First-principles data

r²SCAN run on Be2TiN2 [P63/mmc] finished: cell volume = 75.70 Å³, number of atoms in the cell = 10, volume per atom = 7.570 Å³
HSE run on HfTaCr₂C₄ [P2/m] (remark: not the ground state) finished: volume of the conventional unit cell = 83.68 Å³, number of formula units Z = 1
GGA-PBEsol run on Bi₂SbTe₄ [Imma] finished: unit cell volume = 955.6 Å³, number of atoms in the cell = 28
HSE06+D3(BJ) run on As [Imma] finished: volume of the conventional unit cell = 79.25 Å³, number of atoms in the cell = 4, volume per atom = 19.81 Å³
r2SCAN+rVV10 run on δ-Y₂S₃ finished: cell volume (Z = 6) = 709.2 Å³
PET-OMat-S (machine-learned potential) run on RuNiSrGe₂ [I-4m2] finished: unit cell volume (Z = 2) = 188.5 Å³
PET-OMat-S (machine-learned potential) run on Sn₄ZnCa [Immm] finished: unit cell volume = 321.3 Å³, number of atoms in the cell = 12
rVV10 run on ordered Hf₀.₅Ti₀.₅Se₂ [C2] finished: cell volume = 1162 Å³, number of atoms in the cell = 48, volume per atom = 24.21 Å³
r²SCAN run on Ni₃Mg₂As [R-3m] finished: volume of the unit cell (hexagonal axes) = 241.5 Å³, number of atoms in the cell = 18
LDA run on TaBiTe₄ [C2/m] finished: volume of the unit cell (Z = 2) = 361.1 Å³, volume per atom = 30.09 Å³
GFN1-xTB (tight binding) run on CaF2-type CoSi₂ finished: cell volume = 164.2 Å³, number of formula units Z = 4
PET-MAD-S 1.6 (machine-learned potential) run on WTe₂CrO₁₂ [Pmm2] finished: unit-cell volume = 212.1 Å³, number of atoms in the cell = 16
GGA-PBEsol run on ordered Sn₀.₃₇₅Si₀.₆₂₅ [P-43m] finished: conventional cell volume (8 atoms) = 200.2 Å³
r²SCAN run on GaIn₃Sr [I4mm] finished: unit-cell volume (Z = 2) = 269.2 Å³
r2SCAN+rVV10 run on LuScBr4Cl2 [C2/m] finished: cell volume V = 472.2 Å³, number of formula units Z = 2, volume per atom = 29.51 Å³
r²SCAN run on PbBaSi [Pmn2₁] finished: unit-cell volume = 825.6 Å³, number of atoms in the cell = 24